{"formula": "Na₂CuAsS₄", "sg": "I4̄", "xc": "r²SCAN", "cell volume V (16 atoms) [Å³]": 354.1}
{"formula": "Ba₂SrP₂O₈", "sg": "R3̄m", "xc": "PBEsol", "unit cell volume (hexagonal axes, Z = 3) [Å³]": 542.2}
{"formula": "AuSn₃ intermetallic", "sg": "Pm3̄m", "xc": "r²SCAN", "unit cell volume [Å³]": 97.75, "number of formula units Z": 1}
{"formula": "barium thorium phosphide BaThP₂", "sg": "R3̄m", "xc": "r²SCAN", "unit cell volume (hexagonal axes, 12 atoms) [Å³]": 360.7}
{"formula": "lanthanum copper zirconium oxide La₃Cu₂₈ZrO₄₈", "sg": "Fmm2", "xc": "r2SCAN+U", "conventional cell volume (Z = 4) [Å³]": 3085}
{"formula": "CaAs2", "sg": "P21/m", "xc": "AM05", "unit cell volume [Å³]": 135.0, "number of atoms in the cell": 6}
{"formula": "SrAg₃Ga intermetallic", "sg": "I4mm", "xc": "MACE-MPA-0 (machine-learned potential)", "remark": "doubtful: it relaxed to a cell whose proportions differ from the given one's by over 8%", "volume of the conventional unit cell (10 atoms) [Å³]": 235.6}
{"formula": "zirconium tin oxide ZrSnO₄", "sg": "C2/m", "xc": "r²SCAN", "cell volume (24 atoms) [Å³]": 347.8}
{"formula": "MgInAlAs₂Te", "sg": "Cc", "xc": "r2SCAN+rVV10", "cell volume V [Å³]": 663.1, "number of formula units Z": 4}
{"formula": "Fe₂SeS₃", "sg": "Pc", "xc": "r2SCAN+rVV10", "unit cell volume [Å³]": 169.2, "number of atoms in the cell": 12, "volume per atom [Å³]": 14.10}
{"formula": "KSi2As3", "sg": "C2/m", "xc": "r²SCAN", "volume of the unit cell [Å³]": 649.0, "number of atoms in the cell": 24}
{"formula": "NiOs3Al4", "sg": "Im-3m", "xc": "vdW-DF-C09", "unit-cell volume [Å³]": 212.2, "number of atoms in the cell": 16, "volume per atom [Å³]": 13.26}
{"formula": "Au₂GeTe₂S", "sg": "Cmc2₁", "xc": "HSE06+D3", "unit cell volume (24 atoms) [Å³]": 617.5}
{"formula": "B2 VRu", "xc": "r²SCAN", "conventional cell volume [Å³]": 26.90, "number of formula units Z": 1}
{"formula": "sodium phosphide Na₂P₃", "sg": "Fmmm", "xc": "r²SCAN", "volume of the conventional unit cell (40 atoms) [Å³]": 879.6}
{"formula": "scandium gallium vanadium oxide Sc₂GaV₂O₈", "sg": "C2/m", "xc": "r²SCAN", "volume of the conventional unit cell (Z = 2) [Å³]": 281.6}